O2 Se1 (P42/mbc, tetragonal); r²SCAN; cell volume: 364.1 Å³; number of atoms in the cell: 24; volume per atom: 15.17 Å³